First-principles data

| formula | space group | case | method | result |
|---|---|---|---|---|
| Ti2V3Cr | R-3m | - | DFT (r2SCAN) | calculated band gap 0.00 eV |
| Y5AuIn4 | P4/mmm | - | PET-OMat-S (machine-learned potential) | G_VRH 27.82 GPa; E_Hill 72.32 GPa; second-order elastic constant C11 84.56 GPa; second-order elastic constant C12 44.28 GPa; second-order elastic constant C13 52.05 GPa; second-order elastic constant C33 76.50 GPa |
| ZrTa2Pd9 | I4/mmm | - | DFT (r2SCAN) | interband ε2 at 0.5 eV 9.8; interband ε2 at 0.75 eV 7.1; interband ε2 at 1 eV 12; interband ε2 at 1.25 eV 19; interband ε2 at 1.5 eV 20; interband ε2 at 2 eV 24 |
| BaPbV2O7 | Pc | - | r2SCAN+rVV10 | dn_avg/dP 17.12 10⁻³ per GPa; largest stress-optical coefficient 13.94 per TPa; maximum acousto-optic figure of merit M2 for longitudinal waves 16.49 10⁻¹⁵ s³/kg; max. Brillouin FOM (n⁷p²/ρv) 450 10⁻⁹ m² s/kg |
| HfNbTi3C5 | R3m | Zr dopant on a Ti site (site 3 of 3), 1/12 substitution | r2SCAN+SOC | electronic density of states near the Fermi level (within about 0.4 eV) 0.212 states/eV per atom |
| TaAuZn4 | P6/mmm | - | SevenNet-0 (machine-learned potential) | lowest q = 0 optical phonon frequency ν_opt (minus sign if imaginary) 41.11 cm⁻¹ |
| CoRuCuAl2 | P4mm | - | DFT (r2SCAN) | calculated band gap 0.00 eV |
| Hf3SnN | Cmcm | - | DFT-PBEsol | heat of formation -1.07 eV/atom |
| C6H6CuN5 | Pmmn | - | r2SCAN+rVV10 | H 1s PDOS per atom integrated over occupied states 0.6; VBM-referenced center of mass of the occupied H 1s partial DOS -6.71 eV |
| Cs2HfBi2 | Ibam | - | hybrid DFT (HSE06) | calculated band gap 0.64 eV |
| ScPt | Pnma | - | DFT (r2SCAN) | L* value 76; colour parameter a* -4; b* value 2; chroma C* 4 |
| La2MgSi3 | Fmmm | - | DFT (r2SCAN) | average atomic basin volume of lanthanum from Bader analysis 24.7 Å3; average atomic basin volume of magnesium from Bader analysis 8.6 Å3; average atomic basin volume of silicon from Bader analysis 27.2 Å3 |
| inverse perovskite Sr3SnO | - | - | r2SCAN+rVV10 | minimum strontium–oxygen bond distance d_min 2.56 Å; minimum strontium–tin bond distance d_min 3.62 Å |
| CsInCl4 | I41/a | - | r2SCAN+rVV10 shifted to the HSE06 gap | direct-transition absorption onset at α = 1 × 10⁴ cm⁻¹ 5.31 eV; calculated offset of the absorption onset above the band gap 0.03 eV; direct-transition absorption onset at α = 10 × 10⁴ cm⁻¹ 5.73 eV; direct-transition absorption coefficient α(589 nm) 0.00 per μm; maximum theoretical PV efficiency for a 0.5-micrometer-thick absorber (direct absorption only) 0.0 % |
| YVO3 | P63cm | 600 K | r2SCAN+U | lattice thermal conductivity (κl) along [100] 5.0 W/(m·K); lattice thermal conductivity κl in the b direction 5.0 W/(m·K); κL,c 6.2 W/(m·K) |
| DyAuSn | P63mc | - | DFT (r2SCAN) | ρλ figure of merit along the worst transport axis 176 ×10⁻¹⁶ Ω m² |